Simulation summary

Compound, Symmetry, Functional, Result
Zn4Cu2Sr9O14, C2/m, r2SCAN, C11 174 GPa; C12 67.5 GPa; C13 57.4 GPa; C22 156 GPa; C23 65.6 GPa; C33 132 GPa
ZrCu2Se2S, C2/m, r2SCAN, C46 2.2 GPa
C22H12MnO8, P-1, r2SCAN+rVV10, C24 -37.3 GPa; C25 23.4 GPa; C26 -18.7 GPa; C34 -22.8 GPa; C35 36.6 GPa; C36 -20.6 GPa
Y3Cu2Al9, Immm, r2SCAN, C11 175 GPa; C12 55.8 GPa; C13 45.7 GPa; C22 158 GPa; C23 49.8 GPa; C33 167 GPa
LiPd2Pb, Fm-3m, r2SCAN, C11 102 GPa; C12 103 GPa; C44 39.4 GPa
Na2Ni(CN)4·3H2O, P-1, r2SCAN+rVV10, C45 2.2 GPa; C46 0.2 GPa; C56 1.2 GPa
Pd2PtCu2Au2, C2/m, r2SCAN, C46 3.3 GPa
C16H14ClNO3S, P1, r2SCAN+rVV10, C45 -3.4 GPa; C46 2.2 GPa; C56 -0.9 GPa
Au2Sc7S2, Imm2, r2SCAN, C11 132 GPa; C12 75.7 GPa; C13 66.3 GPa; C22 156 GPa; C23 55.7 GPa; C33 125 GPa
SnAu2BaS4, I222, r2SCAN+rVV10, C44 6.1 GPa; C55 13.4 GPa; C66 18.2 GPa
IrRuGe2, Pmc21, r2SCAN, C44 93.1 GPa; C55 121 GPa; C66 104 GPa
C8H8CuN6O4, P21/c, r2SCAN+rVV10, C46 0.3 GPa
BaCrAsO6, P312, r2SCAN+U and HSE06, C11 244 GPa; C12 120 GPa; C13 54.4 GPa; C33 127 GPa; C44 35.9 GPa; C15 -22.2 GPa
BiSnPd2, Pmmn, r2SCAN, C11 126 GPa; C12 95.5 GPa; C13 96.0 GPa; C22 140 GPa; C23 96.1 GPa; C33 121 GPa
Bi2AuBa2, C2/m, r2SCAN+rVV10, C11 59.0 GPa; C12 21.9 GPa; C13 18.9 GPa; C22 73.0 GPa; C23 30.1 GPa; C33 53.8 GPa
C13H9N3O2, P21, r2SCAN+rVV10, C46 0.3 GPa
Pb3LiK3O8, R-3m, r2SCAN, C11 149 GPa; C12 55.2 GPa; C13 32.9 GPa; C33 111 GPa; C44 28.0 GPa; C14 -6.2 GPa
cesium europium bromide, Pnma, r2SCAN+rVV10, C44 7.2 GPa; C55 13.3 GPa; C66 8.3 GPa
HfSi2O6, C2/c, r2SCAN, C46 -7.9 GPa
TaCrSr4O8, Cmmm, r2SCAN+U, C11 245 GPa; C12 77.7 GPa; C13 92.6 GPa; C22 253 GPa; C23 76.9 GPa; C33 242 GPa
Gd3CI3, P21/m, r2SCAN+rVV10, C46 1.0 GPa
V2Mn2MgO8, Amm2, r2SCAN+U, C11 166 GPa; C12 58.2 GPa; C13 81.2 GPa; C22 184 GPa; C23 61.1 GPa; C33 167 GPa
Au2CuMg8, C2/m, r2SCAN, C44 42.8 GPa; C55 18.7 GPa; C66 30.2 GPa; C15 -5.1 GPa; C25 0.1 GPa; C35 5.5 GPa
TiLuGe, P4/nmm, r2SCAN, C11 155 GPa; C12 87.8 GPa; C13 52.6 GPa; C33 200 GPa; C44 65.5 GPa; C66 105 GPa